r2SCAN + SOC run on Ta-W-Fe compound Ta3W2Fe (P4/mmm) finished: orbital magnetic moment of iron with spins along c = 0.092 μ_B, Fe orbital magnetic moment (spin quantization axis along a) = 0.085 μ_B
r2SCAN + SOC run on Fe-Ni-Al compound Fe5NiAl6 (Cmmm) finished: Ni orbital magnetic moment (spin quantization axis along a) = 0.004 μ_B, Ni orbital moment for magnetization along the b axis = 0.005 μ_B
r2SCAN + SOC run on Ni4Pd5Pt2 (C2/m) finished: platinum orbital moment m_orb for the [1 0 −0.16] spin direction = 0.110 μ_B, Pt orbital moment for magnetization along the b axis = 0.114 μ_B
r2SCAN + SOC run on B2 Eu1 O6 Zr1 (R-3) finished: orbital magnetic moment of zirconium with spins along c = -0.002 μ_B, Zr orbital magnetic moment (spin quantization axis along a) = -0.002 μ_B
r2SCAN + SOC run on YFeRuGe2 (yttrium iron ruthenium germanide) (I-4m2) finished: iron orbital moment m_orb for the [1 0 −0.01] spin direction = 0.071 μ_B
r2SCAN + SOC run on Cr-Rh-Cu-In compound CrRh4CuIn2 (P4/mmm) finished: Rh orbital magnetic moment (spin quantization axis along a) = 0.005 μ_B, orbital magnetic moment of rhodium with spins along c = 0.007 μ_B
r2SCAN + SOC run on AgMnIn4S8 (silver manganese indium sulfide) (R3m) finished: orbital magnetic moment of silver with spins along c = 0.008 μ_B, Ag orbital magnetic moment (spin quantization axis along a) = 0.008 μ_B
r2SCAN + SOC run on AuCrSnSe3 (gold chromium tin selenide) (Cmcm) finished: Cr orbital moment for magnetization along the b axis = -0.011 μ_B
r2SCAN + SOC run on LiIn2CrF6 (lithium indium chromium fluoride) (Fm-3m) finished: Cr orbital magnetic moment (spin quantization axis along a) = -0.026 μ_B
r2SCAN + SOC run on AgCo2F12 (silver cobalt fluoride) (P-1) finished: silver orbital moment m_orb for the [0.02 0.97 1] spin direction = 0.048 μ_B, cobalt orbital moment m_orb for the [0.02 0.97 1] spin direction = 0.029 μ_B, silver orbital moment m_orb for the [−0.26 1 −0.41] spin direction = 0.038 μ_B, cobalt orbital moment m_orb for the [−0.26 1 −0.41] spin direction = 0.030 μ_B
r2SCAN + SOC run on LiCrPO4 (P21/m) finished: chromium orbital moment m_orb for the [0.94 0 1] spin direction = -0.023 μ_B, Cr orbital moment for magnetization along the b axis = -0.024 μ_B
r2SCAN + SOC run on La-Mn-Pt compound LaMn2Pt3 (P6/mmm) finished: Pt orbital magnetic moment (spin quantization axis along a) = 0.041 μ_B